Compound	Symmetry	System	Method	Work function φ [eV]
Rh2MnZr	#123	(100) surface, ZrRh-terminated, with MnRh beneath	r²SCAN	4.3
Lu2MgGe2	#127	(100) surface, 10.6 Å thick film	optB88-vdW	3.1
D022 Al3Ti	-	(001) surface, terminated by 2 Al, with TiAl beneath	r²SCAN	4.2
RuY2B6	#55	(210) surface	r²SCAN	3.4
Cr5AlSe8	#216	(111) surface, terminated by half a plane of Cr, with Al beneath	r²SCAN	4.7
Sc4BSe3	R-3m	(01-18) surface	r²SCAN	3.5
A15 IrV3	-	(111) surface, Ir-terminated, with 3 V beneath	r²SCAN	4.1
Cu3Ba2O4Cl2	#139	(101) surface, Ba-terminated, with O2Cl beneath	r²SCAN	3.4
Cu2P	-	(111) film, about 12 Å thick	HSE06	4.9
Cr7Nb6	#166	(10-11) surface, 4.2 Å thick film	r²SCAN	3.6
Ga2RhMg3	#71	(001) surface, 7.7 Å thick film	PBEsol	3.6
ordered Sr2Mg0.5Zn0.5	#123	(001) surface, Sr-terminated, with Zn beneath	r²SCAN	2.8
YPdGeSi	Cmcm	(001) surface	r²SCAN+rVV10	4.1
Sr3In2Ge	Cmcm	(021) surface, ending in In over Sr and In	r²SCAN	3.2
SnMgP	-	(100)-oriented film, about 9 Å thick, orientation given in the ordered crystal's axes, with indium in place of the outermost magnesium	r²SCAN	4.4
ZnRh4Fe3	#166	(0001) surface, terminated by half a plane of Zn, with Rh beneath	r²SCAN	4.5
Ba2GaBiP	P21/m	(10-1) surface, ending in Bi over Ba	r²SCAN+rVV10	2.7
Hf2VS4Se2	C2/m	sheet, 1 layer	r²SCAN+D3(BJ)	6.0
MgSc3N	#221	(210) surface	r²SCAN	3.0
MgFe6Ge6	P6/mmm	(10-11) surface	r²SCAN	4.2
InPd6Mn	#123	(100) surface, terminated by 4 Pd, with MnPd2In beneath	r²SCAN	4.9
Nb4MoGe3	I4/mcm	(101) surface, 4.5 Å film	r²SCAN	4.4
La4Sb3	#220	(211) surface, terminated by half a plane of La, with La and Sb beneath	r²SCAN+rVV10	2.6
CaCu5Al7	Imm2	(110) surface, ending in CaCu2Al2 over Al	r²SCAN	3.8
Magnéli phase V9O17	-	(01-1) surface, terminated by O (out of VO2), with V beneath	r²SCAN	5.3
AlPt2Ca2	#15	(110) surface, Ca-terminated, with Pt beneath	r²SCAN	2.5
InSc4GeC2	#187	(11-20) surface, 6.6 Å thick film	PBEsol	2.7
BaNi3	R-3m	(11-20) surface, 6.1 Å film	PBEsol+SOC	3.1
BaAg2Bi2	P4/nmm	(100) surface, 9.9 Å film	r²SCAN+SOC	3.7
AuMg2	#62	(001) surface, Mg-terminated, with Au beneath	r²SCAN	3.7
Bi3Se3O	#176	(0001) surface, 15.1 Å thick film	r²SCAN	3.4
Nb2B	#140	(001) surface	r²SCAN	4.9